{"compound": "BiAg₃S₄", "space_group": "I4̄2m", "method": "PET-OMAD-S (machine-learned potential)", "unit cell volume (Z = 2) [Å³]": 384.6}
{"compound": "AlInRb₂S₄", "space_group": "P2/m", "method": "r²SCAN", "unit cell volume [Å³]": 188.7, "number of formula units Z": 1, "volume per atom [Å³]": 23.59}
{"compound": "L12 Ga₃Sc", "method": "PBEsol", "unit cell volume (4 atoms) [Å³]": 66.24}
{"compound": "ZnAgMg₆Sr₂", "space_group": "R3̄m", "method": "r²SCAN", "unit cell volume (hexagonal axes, Z = 3) [Å³]": 829.2, "volume per atom [Å³]": 27.64}